DFT results

We ran r²SCAN on C15 Mg2La in Fd-3m and found that its temperature coefficient of resistance (TCR) at 300 K is 0.34 % per K, its resistivity ρ at T = 77 K is 11 micro-ohm cm, its electrical resistivity ρ at 300 K of a 8 nm wire oriented along the most favourable of the three axes is 75 micro-ohm cm, its current-weighted carrier mean free path ℓ (300 K) is 3.7 nm, its Drude relaxation time at 300 K is 7.7 fs and its electronic part of the thermal conductivity at 300 K derived from the electrical resistivity via the W–F law is 14 W/(m K).
When La2Rh5Ga2Sn in P4/mbm is calculated with r²SCAN, the interband imaginary permittivity ε″ at 0.5 eV is 52, the interband imaginary permittivity ε″ at 0.75 eV is 38, the interband imaginary permittivity ε″ at 1 eV is 33, the interband imaginary permittivity ε″ at 1.25 eV is 20, the interband imaginary permittivity ε″ at 1.5 eV is 19 and the interband imaginary permittivity ε″ at 2 eV is 21.
We ran WC on Y3Pt2Au3 in P-62m and found that its average DOS within approximately ±0.2 eV of the Fermi level is 0.646 states/eV per atom.
We ran SCAN+rVV10 on a (001) slab of tetragonal yttrium niobate (5.4 Å film) (remark: doubtful: it includes the strain energy of another functional's geometry) and found that its γ_surf is 1.15 J m⁻².